Computed values

* triclinic TiKBr3 (space group P1): r2SCAN+U+rVV10 energy above hull (E_hull) 0.0 meV atom⁻¹, mass density 3.59 g cm⁻³
* tetragonal ordered CuIn0.5Al0.5Se2 (space group I-42m), copper vacancy defect: DD-RSH-CAM (0/1−) defect level above the top of the valence band 0.08 eV, (0/1−) defect level below the bottom of the conduction band 1.61 eV
* Ca3VN3 (space group Cmcm), electrons: HSE06 + SOC thermopower S with 1e+18 carriers/cm³ at 600 K -745 uV/K, thermopower S with 1e+19 carriers/cm³ at 600 K -546 uV/K, thermopower S with 1e+20 carriers/cm³ at 600 K -350 uV/K, thermopower S with 1e+21 carriers/cm³ at 600 K -163 uV/K
* monoclinic MoTiLi4O6 (space group C2): r2SCAN+U shifted to the HSE06 gap theoretical absorption onset relative to the band gap 0.34 eV, direct absorption onset at α = 10 μm⁻¹ 2.81 eV, absorption coefficient at 589 nm from direct transitions 1.2 per μm, theoretical maximum power conversion efficiency of a 0.5 μm thick solar cell from direct absorption 12.0 %